Simulation summary

When tetragonal BaSr2La (space group P4/mmm, no. 123) is calculated with DFT-HSE06 (remark: doubtful: it includes the strain energy of another functional's geometry), the energy of formation is 0.13 eV per atom.